Calculations on In2OY6 (space group Fm-3m) with r²SCAN yield a ratio of absorption cross-section to particle volume for a small sphere suspended in water at wavelengths of 400 to 700 nm of 24 μm²/μm³ and a ratio of absorption cross-section to particle volume for a small sphere suspended in water at wavelengths of 700 to 1350 nm of 5.1 μm²/μm³.